We ran r²SCAN on Ag5 Ga3 (Pmm2) and found that its hyperbolic window width is 0.00 eV and its average imaginary part of the interband relative permittivity (800–2500 nm) is 52.

We ran r²SCAN on In1 Mg6 Rh1 (R-3m) and found that its hyperbolic window width is 0.00 eV and its average imaginary part of the interband relative permittivity (800–2500 nm) is 39.

We ran r²SCAN+rVV10 on Cu1 H1 Te1 (P-1) and found that its hyperbolic window width is 2.21 eV and its average imaginary part of the interband relative permittivity (800–2500 nm) is 4.8.

When Cu1 Si1 Y1 (P63/mmc) is calculated with r²SCAN, the hyperbolic window width is 0.18 eV and the average imaginary part of the interband relative permittivity (800–2500 nm) is 31.

We ran r²SCAN+rVV10 on As1 La6 P3 Se2 (C2/m) and found that its hyperbolic window width is 0.00 eV and its average imaginary part of the interband relative permittivity (800–2500 nm) is 0.75.

We ran r²SCAN on As1 C2 Nb4 P1 (P-6m2) and found that its hyperbolic window width is 0.00 eV and its average imaginary part of the interband relative permittivity (800–2500 nm) is 34.

We ran r²SCAN on Al4 Cu2 La3 (C2/m) and found that its hyperbolic window width is 0.00 eV and its average imaginary part of the interband relative permittivity (800–2500 nm) is 38.

When Hf1 Rh2 Y1 (P4/mmm) is calculated with r²SCAN, the hyperbolic window width is 0.00 eV and the average imaginary part of the interband relative permittivity (800–2500 nm) is 23.

When Ni7 Y2 Zn3 (P2/m) is calculated with r²SCAN, the hyperbolic window width is 0.00 eV and the average imaginary part of the interband relative permittivity (800–2500 nm) is 48.

We ran r²SCAN on Ge2 Ir3 Sr1 (P6/mmm) and found that its hyperbolic window width is 0.00 eV and its average imaginary part of the interband relative permittivity (800–2500 nm) is 27.

We ran r²SCAN on Ni3 Sc4 Si1 (Pmm2) and found that its hyperbolic window width is 0.00 eV and its average imaginary part of the interband relative permittivity (800–2500 nm) is 36.

We ran r²SCAN on Ga1 Sc2 Zn5 (Cmcm) and found that its hyperbolic window width is 0.00 eV and its average imaginary part of the interband relative permittivity (800–2500 nm) is 45.